First-principles data

Mo4InC2As (space group P-6m2) was studied in HSE06, where its volume of the conventional unit cell equals 110.4 Å³ and its number of formula units Z equals 1. CaGa2O4 (space group P21/c) was studied in HSE06, where its volume of the conventional unit cell (56 atoms) equals 749.3 Å³.